Calculated properties

## NaPdAlF6 (P-31c)
r²SCAN results
Curie Weiss temperature: -0.41 K

## PbTiO3 (C2/c), Pb vacancy
r²SCAN with HSE06 band edges results
remark: further charges may be stable
transition level above valence band (+2/-2): 0.91 eV
transition level below conduction band (+2/-2): 2.95 eV

## Li7TaO6 (R3)
r²SCAN results
remark: signs depend on the cell's orientation
ions' part of the Pockels coefficient (r22): 0.43 pm/V
ions' part of the Pockels coefficient (r33): 0.51 pm/V
ions' part of the Pockels coefficient (r51): 0.33 pm/V
ions' part of the Pockels coefficient (r11): 0.16 pm/V
ions' part of the Pockels coefficient (r41): -0.18 pm/V
ions' part of the Pockels coefficient (r13): -0.09 pm/V

## C6H5Ag2ClO5S (P21/c)
r²SCAN+rVV10 results
energy above hull: 281 meV/atom
cohesive energy: 4.60 eV/atom
density: 3.17 g/cm³